First-principles data

With DFT (LDA), we obtain for MnFeNi2 (No. 123) a DOS within ~0.4 eV of EF of 1.172 states/eV per atom and a largest local spin magnetic moment μ_spin of 2.773 μ_B.

With DFT-PBEsol, we obtain for Mg-site In (InMg) in MgGa2 (No. 139) (1 in 9) a DOS within ~0.4 eV of EF of 0.403 states/eV per atom.

Calculations on Fe substituting for Co in TaRuCoAl (F-43m) (1 in 8) with DFT-PBEsol yield a DOS within ~0.4 eV of EF of 0.552 states/eV per atom, a spin polarization around the Fermi energy of 40.45 %, a net magnetic moment of the simulation cell (spin only) of 6.548 μ_B and a largest local spin magnetic moment μ_spin of 0.964 μ_B.

Calculations on a neutral vacancy on the Br sublattice (VBr) in cubic K2IrBr6 (36-atom cell) with HSE12s yield a DOS within ~0.4 eV of EF of 0.747 states/eV per atom.

With BEEF-vdW, we obtain for La2Ru3RhGe4 (P-4m2) a DOS within ~0.4 eV of EF of 0.479 states/eV per atom.

With DFT-r2SCAN, we obtain for Al4P3N (No. 221) a DOS within ~0.4 eV of EF of 0.215 states/eV per atom and a highest Γ-point phonon frequency of the simulation cell of 406.1 1/cm.

Calculations on Pd-site Y (YPd) in TaPd (No. 129) (1 in 16) with SG4 yield a DOS within ~0.4 eV of EF of 0.701 states/eV per atom.

Calculations on Pt-site Zn (ZnPt) (site 3 of 3) in Y2Pt3Pd3 (No. 47) (1 in 12) with DFT-HSE06 yield a DOS within ~0.4 eV of EF of 0.313 states/eV per atom.

With r2SCAN-L, we obtain for VNbO4 (No. 8) a DOS within ~0.4 eV of EF of 0.284 states/eV per atom, a spin polarization around the Fermi energy of 59.92 % and a largest local spin magnetic moment μ_spin of 1.687 μ_B.

Calculations on Mo3ReS5Se3 (No. 8) with r2SCAN+rVV10 yield a DOS within ~0.4 eV of EF of 0.246 states/eV per atom.

Calculations on Mn14CrCo (P4/mmm) (at 12 GPa) with DFT-PBEsol yield a DOS within ~0.4 eV of EF of 1.367 states/eV per atom.

Calculations on a neutral Cu antisite on the W site (CuW) (next to 4 Ag and 8 Al) in W2Ag2CuAl3 (No. 99) (32-atom cell) with DFT-r2SCAN yield a DOS within ~0.4 eV of EF of 0.514 states/eV per atom.

With DFT-PBEsol, we obtain for a neutral Sn antisite on the Ge site (SnGe) in Sn3GeSi2 (No. 8) (36-atom cell) a DOS within ~0.4 eV of EF of 0.091 states/eV per atom.

With rev-vdW-DF2, we obtain for SnPt4S3Se7 (No. 156) a DOS within ~0.4 eV of EF of 0.242 states/eV per atom.

Calculations on Ga-site Sn (SnGa) (site 1 of 3) in Ga3Al5N7As (No. 8) (1 in 6) with r2SCAN+SOC yield a DOS within ~0.4 eV of EF of 0.078 states/eV per atom.

Calculations on a neutral vacancy on the Ti sublattice (VTi) in CaLaTi2O6 (No. 155) (40-atom cell) with DFT (LDA) yield a DOS within ~0.4 eV of EF of 0.000 states/eV per atom.